r²SCAN+rVV10 gives strontium platinum phosphide (Sr3PtP2) [Pnma] a hole eff. mass (b direction) of 0.20 m0, an a-axis hole mass m_h,a of 2.7 m0 and a hole mass parallel to the c-axis of 6.6 m0.
r²SCAN+rVV10 gives AcAgSSe [R-3m] a basal-plane hole effective mass of 1.6 m0 and a hole mass parallel to the c-axis of 1.6 m0.
r²SCAN gives potassium lithium lead oxide (K3LiPb2O6) [C2/m] a valence-band hole effective mass at an angle of 5° to a of 2.8 m0, a hole eff. mass (b direction) of 4.0 m0 and a hole effective mass m_h* at 5° from the (001) normal of 7.2 m0.
r²SCAN gives K3Bi3SnO8 [R-3m] a basal-plane hole effective mass of 1.6 m0 and a hole mass parallel to the c-axis of 7.1 m0.